Q: What does PBEsol+D3(BJ) give for LiOH [P4/nmm]?
A: The cell volume V is 47.69 Å³, the number of formula units Z is 2 and the volume per atom is 7.948 Å³.

Q: What does PBEsol give for CsCaScF6 [P-6]?
A: The cell volume V (Z = 1) is 122.5 Å³ and the volume per atom is 13.61 Å³.

Task: estimate the OFR2 result for Ti4GaC2O [P-6m2].
Answer: cell volume V 93.08 Å³, number of atoms in the cell 8 and volume per atom 11.63 Å³

Task: estimate the PET-OMat-S (machine-learned potential) result for CuAg2TaS2Te2 [Cmm2].
Answer: cell volume V 451.9 Å³ and number of atoms in the cell 16